DFT results

ScNbIr₂Sb₂ (space group No. 31), hole transport by HSE06 with spin–orbit coupling → thermopower at 900 K for a doping level of 1e+18 cm⁻³ 496 uV/K, thermopower at 900 K for a doping level of 1e+19 cm⁻³ 417 uV/K, thermopower at 900 K for a doping level of 1e+20 cm⁻³ 225 uV/K, thermopower at 900 K for a doping level of 1e+21 cm⁻³ 83 uV/K
Al4Sb3As (space group P-43m), electrons by HSE06 with spin–orbit coupling → thermopower at 900 K for a doping level of 1e+18 cm⁻³ -515 uV/K, thermopower at 900 K for a doping level of 1e+19 cm⁻³ -329 uV/K, thermopower at 900 K for a doping level of 1e+20 cm⁻³ -193 uV/K
BaBiVO₅ (space group No. 2), hole transport by HSE06 with spin–orbit coupling → thermopower at 900 K for a doping level of 1e+18 cm⁻³ 740 uV/K, thermopower at 900 K for a doping level of 1e+19 cm⁻³ 541 uV/K, thermopower at 900 K for a doping level of 1e+20 cm⁻³ 343 uV/K, thermopower at 900 K for a doping level of 1e+21 cm⁻³ 148 uV/K
K₂NaGaP₂ (space group No. 72), conduction-band electrons by r2SCAN with spin–orbit coupling → thermopower at 900 K for a doping level of 1e+18 cm⁻³ -735 uV/K, thermopower at 900 K for a doping level of 1e+19 cm⁻³ -537 uV/K, thermopower at 900 K for a doping level of 1e+20 cm⁻³ -342 uV/K, thermopower at 900 K for a doping level of 1e+21 cm⁻³ -163 uV/K
CuNbO₃ (space group No. 14), hole transport by r2SCAN with spin–orbit coupling (remark: The undoped crystal's own electrons and holes change the coefficient by 10 μV/K or more up to 10¹⁸ per cm³ at 600 K and up to 10²⁰ at 900 K, and the second set's often at heavier doping and lower temperature too. Those values, of which some even have their sign reversed, hang on the gap, and on giving electrons and holes the same relaxation time. r2SCAN usually makes a gap too narrow. HSE06 gives these bands a gap of 1.80 eV) → thermopower at 900 K for a doping level of 1e+18 cm⁻³ -410 uV/K, thermopower at 900 K for a doping level of 1e+19 cm⁻³ -126 uV/K, thermopower at 900 K for a doping level of 1e+20 cm⁻³ 412 uV/K, thermopower at 900 K for a doping level of 1e+21 cm⁻³ 242 uV/K
BaZnF4 (space group Cmc21), electrons by HSE06 with spin–orbit coupling → thermopower at 900 K for a doping level of 1e+18 cm⁻³ -552 uV/K, thermopower at 900 K for a doping level of 1e+19 cm⁻³ -355 uV/K, thermopower at 900 K for a doping level of 1e+20 cm⁻³ -170 uV/K
Ba₂Ta₆O₁₅(TeO₃)₂ (space group No. 12), hole transport by r2SCAN with spin–orbit coupling → thermopower at 900 K for a doping level of 1e+18 cm⁻³ 816 uV/K, thermopower at 900 K for a doping level of 1e+19 cm⁻³ 618 uV/K, thermopower at 900 K for a doping level of 1e+20 cm⁻³ 419 uV/K, thermopower at 900 K for a doping level of 1e+21 cm⁻³ 220 uV/K
HgCd2Te3 (space group Cc), holes by HSE06 with spin–orbit coupling → thermopower at 900 K for a doping level of 1e+18 cm⁻³ 463 uV/K, thermopower at 900 K for a doping level of 1e+19 cm⁻³ 403 uV/K, thermopower at 900 K for a doping level of 1e+20 cm⁻³ 216 uV/K, thermopower at 900 K for a doping level of 1e+21 cm⁻³ 75 uV/K
3R-YCuO₂, conduction-band electrons by r2SCAN with spin–orbit coupling → thermopower at 900 K for a doping level of 1e+18 cm⁻³ -716 uV/K, thermopower at 900 K for a doping level of 1e+19 cm⁻³ -518 uV/K, thermopower at 900 K for a doping level of 1e+20 cm⁻³ -323 uV/K, thermopower at 900 K for a doping level of 1e+21 cm⁻³ -150 uV/K
Ag₂Mg₂TeO₆ (space group No. 12), hole transport by HSE06 with spin–orbit coupling → thermopower at 900 K for a doping level of 1e+18 cm⁻³ 722 uV/K, thermopower at 900 K for a doping level of 1e+19 cm⁻³ 523 uV/K, thermopower at 900 K for a doping level of 1e+20 cm⁻³ 326 uV/K, thermopower at 900 K for a doping level of 1e+21 cm⁻³ 142 uV/K
Ca₂CdP₂ (space group No. 36), hole transport by HSE06 with spin–orbit coupling → thermopower at 900 K for a doping level of 1e+18 cm⁻³ 653 uV/K, thermopower at 900 K for a doping level of 1e+19 cm⁻³ 456 uV/K, thermopower at 900 K for a doping level of 1e+20 cm⁻³ 272 uV/K, thermopower at 900 K for a doping level of 1e+21 cm⁻³ 128 uV/K
Sr₂ScNbO₆ (space group No. 12), hole transport by r2SCAN with spin–orbit coupling → thermopower at 900 K for a doping level of 1e+18 cm⁻³ 861 uV/K, thermopower at 900 K for a doping level of 1e+19 cm⁻³ 663 uV/K, thermopower at 900 K for a doping level of 1e+20 cm⁻³ 465 uV/K, thermopower at 900 K for a doping level of 1e+21 cm⁻³ 269 uV/K
tetragonal SrHfO3 (space group I4/mcm), electrons by HSE06 with spin–orbit coupling → thermopower at 900 K for a doping level of 1e+18 cm⁻³ -656 uV/K, thermopower at 900 K for a doping level of 1e+19 cm⁻³ -459 uV/K, thermopower at 900 K for a doping level of 1e+20 cm⁻³ -270 uV/K, thermopower at 900 K for a doping level of 1e+21 cm⁻³ -116 uV/K
AgCuInGaTe₄ (space group No. 82), conduction-band electrons by HSE06 with spin–orbit coupling → thermopower at 900 K for a doping level of 1e+18 cm⁻³ -376 uV/K, thermopower at 900 K for a doping level of 1e+19 cm⁻³ -209 uV/K, thermopower at 900 K for a doping level of 1e+20 cm⁻³ -134 uV/K
antiperovskite Sr₃SnO, hole transport by HSE06 with spin–orbit coupling → thermopower at 900 K for a doping level of 1e+18 cm⁻³ 10 uV/K, thermopower at 900 K for a doping level of 1e+19 cm⁻³ 65 uV/K, thermopower at 900 K for a doping level of 1e+20 cm⁻³ 110 uV/K
indium orthotantalate (InTaO₄) (space group No. 65), hole transport by HSE06 with spin–orbit coupling → thermopower at 900 K for a doping level of 1e+18 cm⁻³ 788 uV/K, thermopower at 900 K for a doping level of 1e+19 cm⁻³ 590 uV/K, thermopower at 900 K for a doping level of 1e+20 cm⁻³ 395 uV/K, thermopower at 900 K for a doping level of 1e+21 cm⁻³ 227 uV/K
Sr₄LaO(BO₃)₃ (space group No. 8), hole transport by r2SCAN with spin–orbit coupling → thermopower at 900 K for a doping level of 1e+18 cm⁻³ 807 uV/K, thermopower at 900 K for a doping level of 1e+19 cm⁻³ 609 uV/K, thermopower at 900 K for a doping level of 1e+20 cm⁻³ 411 uV/K, thermopower at 900 K for a doping level of 1e+21 cm⁻³ 212 uV/K
hexagonal perovskite Ba₅Nb₄O₁₅, conduction-band electrons by r2SCAN with spin–orbit coupling → thermopower at 900 K for a doping level of 1e+18 cm⁻³ -781 uV/K, thermopower at 900 K for a doping level of 1e+19 cm⁻³ -583 uV/K, thermopower at 900 K for a doping level of 1e+20 cm⁻³ -386 uV/K, thermopower at 900 K for a doping level of 1e+21 cm⁻³ -198 uV/K
C₂H₆BaN₈O₄ (space group No. 15), conduction-band electrons by HSE06 with spin–orbit coupling → thermopower at 900 K for a doping level of 1e+18 cm⁻³ -774 uV/K, thermopower at 900 K for a doping level of 1e+19 cm⁻³ -576 uV/K, thermopower at 900 K for a doping level of 1e+20 cm⁻³ -377 uV/K, thermopower at 900 K for a doping level of 1e+21 cm⁻³ -173 uV/K
ZnTaO₃ (space group No. 2), hole transport by r2SCAN with spin–orbit coupling → thermopower at 900 K for a doping level of 1e+18 cm⁻³ 712 uV/K, thermopower at 900 K for a doping level of 1e+19 cm⁻³ 514 uV/K, thermopower at 900 K for a doping level of 1e+20 cm⁻³ 317 uV/K, thermopower at 900 K for a doping level of 1e+21 cm⁻³ 138 uV/K
lithium beryllium silicate (Li₂BeSiO₄) (space group No. 7), hole transport by HSE06 with spin–orbit coupling → thermopower at 900 K for a doping level of 1e+18 cm⁻³ 844 uV/K, thermopower at 900 K for a doping level of 1e+19 cm⁻³ 646 uV/K, thermopower at 900 K for a doping level of 1e+20 cm⁻³ 448 uV/K, thermopower at 900 K for a doping level of 1e+21 cm⁻³ 254 uV/K
chalcopyrite zinc germanium dinitride, hole transport by r2SCAN with spin–orbit coupling → thermopower at 900 K for a doping level of 1e+18 cm⁻³ 778 uV/K, thermopower at 900 K for a doping level of 1e+19 cm⁻³ 580 uV/K, thermopower at 900 K for a doping level of 1e+20 cm⁻³ 385 uV/K, thermopower at 900 K for a doping level of 1e+21 cm⁻³ 206 uV/K
CdSnSbAs (space group No. 9), hole transport by r2SCAN with spin–orbit coupling (remark: The undoped crystal's own electrons and holes change the coefficient by 10 μV/K or more up to 10¹⁹ per cm³ at 300 K, up to 10¹⁹ at 600 K and up to 10²⁰ at 900 K, and the second set's often at heavier doping and lower temperature too. Those values, of which some even have their sign reversed, hang on the gap, and on giving electrons and holes the same relaxation time. r2SCAN usually makes a gap too narrow. HSE06 gives these bands a gap of 0.09 eV) → thermopower at 900 K for a doping level of 1e+18 cm⁻³ -49 uV/K, thermopower at 900 K for a doping level of 1e+19 cm⁻³ 46 uV/K, thermopower at 900 K for a doping level of 1e+20 cm⁻³ 197 uV/K, thermopower at 900 K for a doping level of 1e+21 cm⁻³ 93 uV/K
SnNb₃S₆ (space group No. 193), hole transport by HSE06 with spin–orbit coupling → thermopower at 900 K for a doping level of 1e+18 cm⁻³ 32 uV/K, thermopower at 900 K for a doping level of 1e+19 cm⁻³ 32 uV/K, thermopower at 900 K for a doping level of 1e+20 cm⁻³ 31 uV/K, thermopower at 900 K for a doping level of 1e+21 cm⁻³ 25 uV/K
NdBi₂O₄I (space group No. 123), conduction-band electrons by r2SCAN with spin–orbit coupling → thermopower at 900 K for a doping level of 1e+18 cm⁻³ -480 uV/K, thermopower at 900 K for a doping level of 1e+19 cm⁻³ -286 uV/K, thermopower at 900 K for a doping level of 1e+20 cm⁻³ -115 uV/K
SrMg₂As₂ (space group No. 164), conduction-band electrons by r2SCAN with spin–orbit coupling → thermopower at 900 K for a doping level of 1e+18 cm⁻³ -670 uV/K, thermopower at 900 K for a doping level of 1e+19 cm⁻³ -472 uV/K, thermopower at 900 K for a doping level of 1e+20 cm⁻³ -277 uV/K, thermopower at 900 K for a doping level of 1e+21 cm⁻³ -102 uV/K
ordered CdTe₀.₂₅Se₀.₇₅ (space group No. 25), conduction-band electrons by r2SCAN with spin–orbit coupling → thermopower at 900 K for a doping level of 1e+18 cm⁻³ -339 uV/K, thermopower at 900 K for a doping level of 1e+19 cm⁻³ -168 uV/K
BaY₂Si₂O₇F₂ (space group No. 2), hole transport by r2SCAN with spin–orbit coupling (remark: The holes are so heavy that they may hop rather than move in bands, which the calculation assumes) → thermopower at 900 K for a doping level of 1e+18 cm⁻³ 760 uV/K, thermopower at 900 K for a doping level of 1e+19 cm⁻³ 561 uV/K, thermopower at 900 K for a doping level of 1e+20 cm⁻³ 362 uV/K, thermopower at 900 K for a doping level of 1e+21 cm⁻³ 159 uV/K
Pd3P2S8 (space group P-3m1), holes by HSE06 with spin–orbit coupling → thermopower at 900 K for a doping level of 1e+18 cm⁻³ 745 uV/K, thermopower at 900 K for a doping level of 1e+19 cm⁻³ 546 uV/K, thermopower at 900 K for a doping level of 1e+20 cm⁻³ 350 uV/K, thermopower at 900 K for a doping level of 1e+21 cm⁻³ 167 uV/K
Li₂ZnGeS₄ (space group No. 7), conduction-band electrons by r2SCAN with spin–orbit coupling → thermopower at 900 K for a doping level of 1e+18 cm⁻³ -744 uV/K, thermopower at 900 K for a doping level of 1e+19 cm⁻³ -545 uV/K, thermopower at 900 K for a doping level of 1e+20 cm⁻³ -347 uV/K, thermopower at 900 K for a doping level of 1e+21 cm⁻³ -149 uV/K
CuGa₃As₂Te₂ (space group No. 115), hole transport by r2SCAN with spin–orbit coupling (remark: The undoped crystal's own electrons and holes change the coefficient by 10 μV/K or more up to 10¹⁹ per cm³ at 600 K and up to 10¹⁹ at 900 K, and the second set's often at heavier doping and lower temperature too. Those values, of which some even have their sign reversed, hang on the gap, and on giving electrons and holes the same relaxation time. r2SCAN usually makes a gap too narrow. HSE06 gives these bands a gap of 0.80 eV) → thermopower at 900 K for a doping level of 1e+18 cm⁻³ -146 uV/K, thermopower at 900 K for a doping level of 1e+19 cm⁻³ 117 uV/K, thermopower at 900 K for a doping level of 1e+20 cm⁻³ 265 uV/K, thermopower at 900 K for a doping level of 1e+21 cm⁻³ 125 uV/K
ScCuGe (space group No. 189), hole transport by HSE06 with spin–orbit coupling → thermopower at 900 K for a doping level of 1e+18 cm⁻³ -15 uV/K, thermopower at 900 K for a doping level of 1e+19 cm⁻³ -15 uV/K, thermopower at 900 K for a doping level of 1e+20 cm⁻³ -13 uV/K, thermopower at 900 K for a doping level of 1e+21 cm⁻³ 26 uV/K